First-principles data

When orthorhombic YbB2O4 (space group Pbcn) is calculated with r2SCAN meta-GGA, the O 2p orbital occupancy per atom is 4.2 and the occupied O 2p band center relative to the Fermi level is -8.03 eV.
We ran HSE06 hybrid DFT on TlU2Se6 (space group Immm) and found that its computed Eg is 0.00 eV.
We ran r2SCAN meta-GGA on the (111) face of cubic Ni8N (space group Fm-3m) (top layer N, then 4 Ni) and found that its workfunction is 5.50 eV.
When Co2FeAl (space group P4/mmm) is calculated with DFT-LDA, the total magnetic moment per atom is 1.17 μB per atom. In the lab, Co2FeAl (Heusler, Fm-3m) shows a saturation moment per atom of 1.3 μB (polycrystal, 4.2 K, SQUID magnetometry).
When tetragonal Cu2NiTaTi (space group P4/nmm) (under biaxial strain of -3.6% in the (110) plane) is calculated with r2SCAN meta-GGA, the density of electronic states g(E) within roughly 0.2 eV on either side of the Fermi level is 0.505 states/eV per atom, the strain energy Es is 41.90 meV/atom and the mean in-plane stress σ∥ (positive = tensile) is -14.18 GPa.
When hexagonal LaBa3 (space group P-6m2) is calculated with r2SCAN meta-GGA, the total magnetic moment per atom is 0.00 μB per atom.
We ran r2SCAN+rVV10 on tetragonal Bi2AuCa (space group I4/mmm) and found that its formation energy is -0.49 eV/atom.
We ran HSE06 + SOC on BiSb3Te3S3 (space group Cm) and found that its intrinsic carrier concentration at 300 K is 7.1e+15 cm^-3, its intrinsic carrier concentration at 600 K is 3.8e+17 cm^-3 and its intrinsic carrier concentration at 900 K is 2.5e+18 cm^-3.